DFT results

In4NSbPAs (Cm) (+1.5% uniaxial strain along [010]) was studied in DFT (PBEsol), where its min. optical phonon freq. at Γ (imag. as negative) equals 37.19 cm^-1.

F8Pd2Tl (C2/c, no. 15) was studied in r2SCAN meta-GGA, where its enthalpy of formation equals -1.6 eV atom⁻¹.

L10 MnGa (P4/mmm) (+1% uniaxial strain along [110]) was studied in DFT (PBEsol) (remark: not the ground state), where its cell parameter a equals 2.765 Å, its lattice constant c equals 3.322 Å, its density equals 8.155 g/cm^3, its ⟨d_NN⟩ equals 2.543 Å, its d_min(Mn–first shell) equals 2.543 Å and its d_max from Mn to its first coordination shell equals 2.765 Å.

Within r2SCAN+U+rVV10, Cl5CrTl2 (P4/mmm, no. 123) is found to have a closest Cr–Cl contact distance of 2.34 Å and a closest Tl–Cl contact distance of 3.38 Å.

Within r2SCAN+rVV10, Ag2Br3Rb (Cmcm, no. 63) is found to have a cell volume per atom of 32 Å³/atom.

P63/mmc Ru(10-10) on I4/mmm SnF4(001) was studied in r2SCAN+rVV10, where its closest atomic contact across the interface equals 2.14 Å and its interface dipole equals -2.15 eV.

In2Sn5 (R-3m, no. 166) was studied in r2SCAN meta-GGA, where its average volume of indium atoms by Bader partitioning equals 25.7 Å^3 and its average volume of tin atoms by Bader partitioning equals 27.5 Å^3.

Within GFN1-xTB (tight binding), Al4PAs2Sb (Pmm2) is found to have a min. optical phonon freq. at Γ (imag. as negative) of -30.05 cm^-1.

amorphous Ti0.3Si0.26Ta0.25Nb0.19O2.22 was studied in r2SCAN meta-GGA (remark: a learned potential made the glass), where its ε(0) equals 15.589.

Within r2SCAN shifted to the HSE06 gap, Ba4Sm4Zn3PtO15 (P63mc) is found to have a refractive index at 589 nm (E ⊥ c) of 2.08 and a n (E ∥ c, λ = 589 nm) of 2.10.

Within CAM-B3LYP, cadmium diarsenide (I4122, no. 98) is found to have a cell volume per atom of 26 Å³/atom.

AsNaZn (P4/nmm, no. 129) was studied in rev-vdW-DF2, where its net magnetization equals 0.0 μ_B/atom.

NbSnV2 (Ama2, no. 40) was studied in r2SCAN meta-GGA, where its enthalpy of formation equals -0.1 eV atom⁻¹.

Within r2SCAN meta-GGA, Al2CuIr2MnTi2 (P-4m2, no. 115) (remark: metallic, and in good metals electrons carry most of the heat) is found to have a Pugh's ratio B/G of 1.93, a v_l of 5.98 km/s, a v_t of 3.31 km/s, a v_m of 3.69 km/s, a Debye temperature θ_D of 460 K and a minimum lattice thermal conductivity κ_min of 1.2 W m⁻¹ K⁻¹.

AgAsO4Zn (I-4, no. 82) was studied in MACE-MPA-0 (machine-learned potential) (remark: without LO-TO splitting), where its highest Γ-point phonon frequency equals 782 cm^-1.

As4Si3 (P-43m, no. 215) was studied in r2SCAN meta-GGA, where its average frequency weighted by the Si partial VDOS equals 323 cm^-1 and its average frequency weighted by the As partial VDOS equals 166 cm^-1.

Within r2SCAN meta-GGA, AlLiSb2SeSr2 (P2/m, no. 10) is found to have an enthalpy of formation of -1.3 eV atom⁻¹.

GaIr3Y3 (Cmcm, no. 63) was studied in r2SCAN meta-GGA, where its ω_p equals 2.83 eV, its RMS Fermi velocity equals 3.44 ×10⁵ m/s, its resistivity–mean free path product (ρλ) equals 22.9 ×10⁻¹⁶ Ω m², its plasma frequency along the direction where it is lowest equals 1.90 eV, its maximum Drude plasma frequency equals 3.88 eV and its ρλ product along the best axis equals 13.6 ×10⁻¹⁶ Ω m².

Within r2SCAN+U, CoO8Sr4Ta (Cmmm, no. 65) is found to have an electron effective mass along a of 0.48 m0 and an electron effective mass m_e* along the c direction of 0.48 m0.

Within r2SCAN+rVV10 shifted to the HSE06 gap, FrLiMnS2 (I-4m2, no. 119) is found to have a n_∞ of 2.09, a high-frequency dielectric constant ε_∞ of 4.35, a refractive index at 589 nm of 2.16, a birefringence in the long-wavelength limit of 0.098, a Δn(589 nm) of 0.124 and a ν_d of 19.

GeY (Cmcm, no. 63) was studied in r2SCAN meta-GGA, where its volume dependence of the magnetic moment, ∂ln m/∂ln V equals 2.37 and its inverse volume compressibility equals 81.8 GPa.

the monoclinic hafnium triselenide (001)/cubic lead selenide (110) interface was studied in r2SCAN+rVV10 with HSE06 band edges, where its E_v(HfSe3) - E_v(PbSe) equals -1.00 eV.

Within r2SCAN+rVV10, the (0001) facet of alpha-platinum(IV) oxide (P63mc, no. 186) is found to have a surface energy σ of 0.3 J/m^2.

Within HSE06@PBE, SSe2Te3Zn6 (Pm, no. 6) (ε_biax = -3% in the (001) plane) is found to have a theoretical band gap E_g of 1.8 eV.